Computed values

* CClN [No. 107], at 3 GPa: vdW-DF3-opt1 m_e* 1.09 m0
* ZnBaSbF [No. 129], (102) surface plane: r2SCAN+rVV10 surface energy γ 0.54 J m-2
* ZnWO4 [P2/c]: vdW-DF2 (remark: without LO-TO splitting) ω_max(Γ) 836 1/cm [experiment: highest zone-centre phonon 906.9 cm⁻¹ (wolframite, 298 K, highest Raman-active mode, Ag; infrared modes not listed, Raman spectroscopy)]
* FrS2AtO8 [No. 12]: r²SCAN valence-band separation E_v1 − E_v2 0.45 eV
* Cd2Mg2CsAs3 [No. 99]: GGA-PBEsol (remark: without LO-TO splitting) ω_max(Γ) 294 1/cm
* Nb1−xVx (x = 0.25) [No. 229], statistically disordered mixed crystal: r²SCAN average volume per atom 16.9 A^3/atom
* SnIn2CdP4 [No. 121]: r2SCAN+rVV10 mass per unit volume 4.79 g/cm³, E_compound − E_competing phases 1 meV per atom, cohesion energy 3.29 eV atom⁻¹
* In3PdRh2 [No. 123]: r²SCAN small-sphere absorption in water over the 400–700 nm range 23 μm²/μm³, small-sphere absorption in water over the 700–1350 nm range 7.3 μm²/μm³